Compound & Symmetry & Functional & Result \\
\hline
Al$_2$HfSe$_5$ & P2$_1$/m & r2SCAN+rVV10 & unit cell volume 2093 Å³; number of formula units Z 10 \\
PbSnO$_2$ & Pmma & r2SCAN+rVV10 & cell volume V 150.1 Å³; number of atoms in the cell 8 \\
NiAl$_2$ & C2/m & EAM (force field) & cell volume V 160.1 Å³; number of formula units Z 4; volume per atom 13.35 Å³ \\
B2 rhodium aluminide & Pm-3m & vdW-DF2 & unit cell volume (2 atoms) 28.60 Å³ \\